Computed values

[r2SCAN] Y5Ge2O12 in No. 12: volume of the conventional unit cell (38 atoms) = 482.6 Å³
[r2SCAN] Ag2Cu3 in No. 12: unit cell volume (10 atoms) = 139.8 Å³, volume per atom = 13.98 Å³
[r2SCAN] Ti2WPd in No. 123: conventional cell volume (4 atoms) = 62.84 Å³
[PET-OMAD-S (machine-learned potential)] MgCu2-type YNi2: conventional cell volume = 353.1 Å³, number of atoms in the cell = 24
[r2SCAN+U] ZnFeO3 in No. 2: cell volume V = 100.8 Å³, number of formula units Z = 2
[r2SCAN] FeCoIrAl in No. 216: cell volume (16 atoms) = 202.9 Å³
[MACE-MPA-0 (machine-learned potential)] Ba3Bi4O9 in No. 155: unit cell volume (hexagonal axes) = 1025 Å³, number of atoms in the cell = 48
[SevenNet-l3i5 (machine-learned potential)] chalcopyrite LiInTe2 in I-42d: conventional cell volume = 545.5 Å³, number of atoms in the cell = 16
[r2SCAN+rVV10] Hg3Te2Cl2 in No. 199: volume of the unit cell (Z = 4) = 807.5 Å³
[HSE06] SrZnOS in No. 63: cell volume V (Z = 4) = 283.0 Å³
[r2SCAN] Cs3NiO3 in No. 63: volume of the conventional unit cell (Z = 4) = 700.0 Å³
[PET-OMat-S (machine-learned potential)] NbRuAgAl in No. 119: unit cell volume (8 atoms) = 128.8 Å³
[r2SCAN] ZnInAlO4 in Cmcm: volume of the unit cell (28 atoms) = 322.6 Å³
[PBEsol] Rh2Ni2AsP in No. 99: conventional cell volume = 73.72 Å³, number of atoms in the cell = 6
[PBE] In2GaAlAsP3 in No. 25: cell volume V (8 atoms) = 193.5 Å³, volume per atom = 24.19 Å³
[r2SCAN] ScSiIO6 in No. 149: volume of the unit cell = 95.37 Å³, number of formula units Z = 1
[r2SCAN+U] CoPO4 in No. 7: volume of the conventional unit cell (24 atoms) = 344.6 Å³
[PET-OMat-S (machine-learned potential)] U2Co2Sn in No. 127: volume of the unit cell (10 atoms) = 182.9 Å³
[r2SCAN] Ag2HfGeO5 in P-1: unit cell volume = 291.6 Å³, number of formula units Z = 2
[r2SCAN] Fe6Co3Ni in No. 38: unit cell volume (Z = 2) = 227.9 Å³, volume per atom = 11.40 Å³
[PET-MAD-S 1.6 (machine-learned potential)] γ'-MoC in No. 194: unit cell volume = 83.26 Å³, number of atoms in the cell = 8, volume per atom = 10.41 Å³
[vdW-DF3-opt1] Au2Zn in No. 12: unit cell volume (Z = 2) = 96.40 Å³, volume per atom = 16.07 Å³
[r2SCAN+rVV10] CuMg2Se6 in No. 147: unit cell volume (Z = 4) = 761.4 Å³, volume per atom = 21.15 Å³
[r2SCAN] RbGaH2 in No. 62: cell volume V (16 atoms) = 318.1 Å³